compound	symmetry	functional	volume per atom [A^3/atom]
FeGaO4	I4_1md, No. 109	r²SCAN	9.5